Simulation summary

formula; symmetry; case; method; remark; result
CrMn8Sc3; P1; -; r2SCAN; -; "44 component of the elastic stiffness tensor in Voigt notation 48.4 GPa; 55 component of the elastic stiffness tensor in Voigt notation 56.4 GPa; 66 component of the elastic stiffness tensor in Voigt notation 52.2 GPa; 14 component of the elastic stiffness tensor in Voigt notation 2.8 GPa; 15 component of the elastic stiffness tensor in Voigt notation 4.7 GPa; 16 component of the elastic stiffness tensor in Voigt notation 1.3 GPa"
Ag3Dy2RbTe5; Cmcm; -; r2SCAN+rVV10 shifted to the HSE06 gap; 4f levels left out; "theoretical absorption threshold measured from the band-gap energy 0.50 eV; threshold energy for direct absorption of 10 per micrometer 2.51 eV; linear absorption coefficient (direct transitions, 589 nm) 1.7 per μm; limiting efficiency of a 0.5-micrometre-thick solar cell based on the direct absorption spectrum 16.4 %"
Co2InNRu; P4/mmm; -; r2SCAN; -; "ρ × λ (worst axis) 30.2 ×10⁻¹⁶ Ω m²; degree of transport spin polarisation -12 %"
Ag6Al2Mg3; P-1; -; r2SCAN; -; ρ × λ (worst axis) 19.3 ×10⁻¹⁶ Ω m²
Li2NbO3; Immm; -; PBEsol; -; ΔH_f -2.46 eV/atom
As3In4P; P3m1; -; PBEsol; -; "lowest optical phonon frequency at Γ (imaginary shown as negative) 35.17 cm⁻¹; Tr(κ_L)/3 at room temperature 20.46 W m⁻¹ K⁻¹; lattice contribution to the thermal conductivity normal to the c axis at room temperature 20.83 W m⁻¹ K⁻¹; isotropic average of the lattice thermal conductivity tensor at room temperature in the absence of isotopic disorder 20.49 W m⁻¹ K⁻¹"
AlO4W; C2/m; vanadium incorporated on the Al sublattice, 1 of 8 replaced; r2SCAN+rVV10; -; "total spin moment per cell 2 μ_B; maximum atom-resolved spin moment 1.572 μ_B"
AlGa3O10Si2; Pnn2; -; PBEsol; -; ΔH_f -2.45 eV/atom
Yb(SeO3)F; P-1; -; r2SCAN; -; "hole effective mass m_h* at 27° from the (100) normal 1.4 mₑ; m_h* at 19° from [1−1−1] 2.5 mₑ; m_h* at 16° from [01−1] 9.9 mₑ"
amorphous La2O3; -; interstitial Ag; HSE06; "this method failed its lab check; a learned potential made the glass"; "σ[ε(+3/+2)] over sites, level referenced to the VBM 0.58 eV; σ[ε(+2/+1)] over sites, level referenced to the VBM 0.34 eV; σ[ε(+1/0)] over sites, level referenced to the VBM 0.26 eV; σ[ε(0/-1)] over sites, level referenced to the VBM 0.16 eV; σ[ε(+3/+1)] over sites, level referenced to the VBM 0.22 eV; σ[ε(+1/-1)] over sites, level referenced to the VBM 0.20 eV"
1T-S2V; P-3m1; Ti_V, 1 of 9 replaced; r2SCAN+D3(BJ); -; "unit-cell parameter a 3.259 Å; c lattice constant 5.718 Å; mean dopant-site bond length (CN = 6) 2.386 Å; per-atom volume change ΔV/V_0 1.057 %"
Ag2Al7Ca2Y; R-3m; -; r2SCAN; -; "d_NN(Ag–Al) 2.67 Å; shortest Al–Al bond length 2.74 Å; d_NN(Y–Ag) 3.21 Å; d_NN(Ca–Al) 3.22 Å"
Ga3La3Zn8; C2/m; -; r2SCAN; -; "44 component of the elastic stiffness tensor in Voigt notation 56.6 GPa; 55 component of the elastic stiffness tensor in Voigt notation 25.1 GPa; 66 component of the elastic stiffness tensor in Voigt notation 43.6 GPa; 15 component of the elastic stiffness tensor in Voigt notation 2.9 GPa; 25 component of the elastic stiffness tensor in Voigt notation -13.9 GPa; 35 component of the elastic stiffness tensor in Voigt notation 17.8 GPa"
Al2CV3; P4132; -; r2SCAN; -; "plasma frequency ω_p 2.05 eV; Fermi velocity v_F (rms) 1.95 ×10⁵ m/s; ρ_0 × λ 24.4 ×10⁻¹⁶ Ω m²"
Co3Cr2Ir3; Amm2; -; r2SCAN; -; "Cr 3d contribution to N(E_F) in states per eV per Cr atom 0.84; Co 3d contribution to N(E_F) in states per eV per Co atom 0.83; Ir 5d contribution to N(E_F) in states per eV per Ir atom 0.58"
Au5InTe; P4/mmm; -; r2SCAN; -; "per-atom electron population of the occupied Au(5d) states 9.7; occupied Au 5d band center relative to the Fermi level -4.53 eV; per-atom electron population of the occupied In(5s) states 1.3; occupied In 5s band center relative to the Fermi level -6.35 eV; per-atom electron population of the occupied In(5p) states 2.4; occupied In 5p band center relative to the Fermi level -4.43 eV"